Computed values

- monoclinic HfZnMgO4 (No. 8): r2SCAN+D3(BJ)-ATM cell volume V (14 atoms) 179.0 Å³
- trigonal BiPtBaO6 (No. 149): r²SCAN cell volume V (Z = 1) 148.4 Å³
- monoclinic SnMg2SiN4 (No. 6): PET-OMAD-S (machine-learned potential) cell volume V (8 atoms) 99.20 Å³, volume per atom 12.40 Å³
- tetragonal MnPbCa2O6 (No. 87): GGA-PBEsol cell volume V 239.5 Å³, number of atoms in the cell 20
- tetragonal In2Ba3Se6 (No. 139): GGA-PBEsol cell volume V (22 atoms) 688.3 Å³, volume per atom 31.28 Å³
- cubic sodium tungsten bronze (WNaO3): GGA-PBEsol cell volume V 58.20 Å³, number of formula units Z 1
- monoclinic PdZn3Ir4La4 (No. 10): r²SCAN cell volume V (12 atoms) 230.4 Å³
- orthorhombic AlInSb2 (No. 25): DFT-LDA cell volume V 368.5 Å³, number of formula units Z 3, volume per atom 30.71 Å³
- In4GaAlN6 (P3m1): PET-OMAD-S (machine-learned potential) cell volume V (Z = 1) 167.5 Å³
- trigonal Sn2TeS6 (No. 162): DFT-LDA cell volume V 199.4 Å³, number of atoms in the cell 9
- In2Ga3As2Sb3 (R3m): GAM cell volume V (hexagonal axes) 944.9 Å³, number of formula units Z 3
- orthorhombic Fe3Cr5 (No. 65): GGA-PBEsol cell volume V (Z = 2) 176.3 Å³
- LaNi4Si2 (I4/mcm): r2SCAN+rVV10 cell volume V (Z = 4) 386.2 Å³
- monoclinic In2NaKBr4 (No. 10): r²SCAN cell volume V 272.3 Å³, number of formula units Z 1
- CrB-type manganese monoboride: revTPSS cell volume V (Z = 4) 65.20 Å³, volume per atom 8.150 Å³
- monoclinic BiYSr2O2Te3 (No. 8): SevenNet-l3i5 (machine-learned potential) cell volume V 513.3 Å³, number of formula units Z 2
- tetragonal Co3RhSc4 (No. 123): r²SCAN cell volume V (8 atoms) 123.1 Å³
- hexagonal ZnAt2 (No. 186): rev-vdW-DF2 cell volume V (Z = 2) 209.6 Å³, volume per atom 34.93 Å³
- NaSrMg (Imma): r²SCAN cell volume V (12 atoms) 435.8 Å³
- CuIrSnS4 (Imma): r2SCAN+D3(BJ) cell volume V 517.7 Å³, number of formula units Z 4, volume per atom 18.49 Å³
- tetragonal Al2Rh (No. 123): GGA-PBE cell volume V (3 atoms) 50.98 Å³
- orthorhombic Ti2Zr2Fe4Ge7 (No. 42): GGA-PBE cell volume V 1796 Å³, number of formula units Z 8
- monoclinic Ba16GeO17 (No. 11): r2SCAN+rVV10 cell volume V (Z = 2) 1428 Å³
- RuB2 (C2/m): r²SCAN cell volume V 161.3 Å³, number of formula units Z 6